With r²SCAN+D3(BJ), we obtain for VOBr2 (space group Immm) (spins alternating (001) planes) a net moment of 0.00 μB/atom.
With r²SCAN+U, we obtain for Tl3BiNp2O9 (thallium bismuth neptunium oxide) (space group P-3m1) a net moment of 0.00 μB/atom.
With r2SCAN, we obtain for MoSi2-type Zr2Pd (space group I4/mmm) a net moment of 0.00 μB/atom.
With r2SCAN, we obtain for Y5ZnSi2 (yttrium zinc silicide) (space group I4/mcm) a net moment of 0.00 μB/atom.
With r2SCAN, we obtain for Mg3MoN3 (space group Cmcm) a net moment of 0.00 μB/atom.
With LDA, we obtain for Fe3Al2Sn (space group P-3m1) a net moment of 0.15 μB/atom.
Calculations on Ba4Nb2WO12 (barium niobium tungsten oxide) (space group R3m) with r2SCAN yield a net moment of 0.00 μB/atom.
Calculations on IrPO4 (space group Imma) with r2SCAN yield a net moment of 0.00 μB/atom.
With r²SCAN+U, we obtain for LiMnAlO4 (lithium manganese aluminum oxide) (space group Imma) a net moment of 0.00 μB/atom.
With r2SCAN, we obtain for LaYbO3 (space group Pnma) a net moment of 0.20 μB/atom.
Calculations on Hf7Ti2Ge2N8 (space group P-6m2) with r2SCAN yield a net moment of 0.00 μB/atom.
With r2SCAN, we obtain for CuRuTeO6 (space group C2/c) a net moment of 0.33 μB/atom.
Calculations on the Hf-Ta-Co compound HfTa2Co9 (space group P-3m1) with r2SCAN yield a net moment of 0.54 μB/atom.
Calculations on Ni12AlAgCu2 (space group P-1) with r²SCAN+rVV10 yield a net moment of 0.42 μB/atom.
With r2SCAN, we obtain for SnP3O9 (space group P-6c2) a net moment of 0.00 μB/atom.
Calculations on Y2CoNi4Si3 (yttrium cobalt nickel silicide) (space group P-4m2) (uniaxial [100] strain of +1%) with TPSS yield a net moment of 0.22 μB/atom.